DFT results

ZrNb<sub>3</sub>C<sub>4</sub> (zirconium niobium carbide) (space group No. 65) / LAK / N(E) within ~0.2 eV of E<sub>F</sub> 0.347 states/eV per atom
Ba<sub>3</sub>SiS<sub>5</sub> (space group No. 62), Ba vacancy migration, ion charge: 2, path: the easiest / r2SCAN+rVV10 on a learned potential's paths / diffusion barrier 1.22 eV
Ca<sub>2</sub>PtGa<sub>10</sub> intermetallic (space group No. 139) / r2SCAN meta-GGA / L* value 81 / CIE 1976 a* coordinate -2 / yellowness (b*) -2 / C* (CIELAB color) 2
RhPt<sub>2</sub>Zn intermetallic (space group No. 12) / BLYP / N(E) within ~0.4 eV of E<sub>F</sub> 0.875 states/eV per atom
zinc selenide (100) (F-43m)/yttrium nitride (100) (Fm-3m) stack / r2SCAN+rVV10 with HSE06 band edges / VBO (film − the substrate) -0.13 eV / CBO (film − the substrate) 1.15 eV
half-Heusler TiRhBi / r2SCAN meta-GGA / temperature derivative of the conduction band minimum energy at 300 K without thermal expansion -0.14 meV/K / conduction band edge shift due to zero-point motion in a fixed cell -18 meV / electron–phonon renormalisation of the conduction band minimum at 300 K with fixed lattice parameters -50 meV
Ca<sub>3</sub>Al<sub>3</sub>Sn<sub>2</sub>VO<sub>14</sub> (space group No. 150) / DFT (PBEsol) (remark: doubtful) / electron effective mass m* 2.22 m_e
BaIn<sub>2</sub>Br<sub>6</sub> (barium indium bromide) (space group No. 146) / r2SCAN+rVV10 / in-plane (ab) electron effective mass 0.77 m_e / c-axis electron effective mass 0.47 m_e
Cu<sub>3</sub>ReCl<sub>2</sub>F<sub>6</sub> (space group No. 12) / r2SCAN+rVV10 / site-resolved magnetic moment (Re) 1.32 μB
ordered InAs<sub>0.75</sub>P<sub>0.25</sub> (space group No. 25), O dopant on a P site (OP) / DD-RSH-CAM / E(0/+1) - E<sub>VBM</sub> 0.70 eV / donor ionization energy (0/+1) 0.00 eV
Be4SnS4 (space group P-3m1) / r2SCAN+rVV10 / crystallographic density D<sub>x</sub> 2.79 g/cc / energy relative to competing phases 232 meV atom⁻¹ / cohesive energy of the solid 4.35 eV/atom / electronic density of states at the Fermi level N(E<sub>F</sub>) 0.10 per eV per atom
ordered Sr<sub>0.5</sub>Ca<sub>0.5</sub>O (space group No. 164), (3,3) superlattice / rigid-ion Morse (force field) / incompressibility 95 GPa
Mg4PtSn3 (space group P4/mmm) / r2SCAN meta-GGA / stiffness coefficient c<sub>11</sub> 73.9 GPa / stiffness coefficient c<sub>12</sub> 57.7 GPa / stiffness coefficient c<sub>13</sub> 45.4 GPa / stiffness coefficient c<sub>33</sub> 77.5 GPa / stiffness coefficient c<sub>44</sub> 10.8 GPa / stiffness coefficient c<sub>66</sub> 16.8 GPa
Sr3FeN3 (space group P63/m), at 600 K / r2SCAN meta-GGA / median mean free path of heat-carrying phonons 22 nm / median group velocity of heat-carrying phonons 2.7 km s⁻¹ / median relaxation time of heat-carrying phonons 6.8 ps
ZnSn<sub>2</sub> intermetallic (space group No. 225), neutral Sn interstitial (Sn<sub>i</sub>), calculated in a cell of 24 atoms / vdW-DF-cx (remark: doubtful) / N(E) within ~0.4 eV of E<sub>F</sub> 0.456 states/eV per atom
ScHfGa<sub>2</sub> intermetallic (space group No. 123) / r2SCAN meta-GGA / net magnetization 0.065 T / spin polarization P at the Fermi energy 26 %